Ag2Ga2TeSe3 [C2] / r²SCAN+rVV10 (remark: without LO-TO splitting) / highest zone-center phonon frequency: 240 cm⁻¹
Ag2MgF4 [Cmmm] / r2SCAN (remark: without LO-TO splitting) / highest zone-center phonon frequency: 455 cm⁻¹